## Li8Cu8B9C30N9I16 in P2, No. 3, gap: HSE06, wavelength: 589, thickness: 500
r2SCAN+rVV10 with independent particles and HSE06's gap, where absorption reaches 1 per μm results
optical absorption edge taken at α = 1 μm⁻¹: 0.92 eV

## NaInBr2 in I41/amd
r2SCAN with independent particles and HSE06's gap, where absorption reaches 1 per μm results
optical absorption edge taken at α = 1 μm⁻¹: 2.26 eV

## Ag2HgO2 in P43212, gap: HSE06, wavelength: 1550, thickness: 500
r2SCAN with independent particles and HSE06's gap, where absorption reaches 1 per μm results
remark: 0.79 eV above the gap
optical absorption edge taken at α = 1 μm⁻¹: 2.26 eV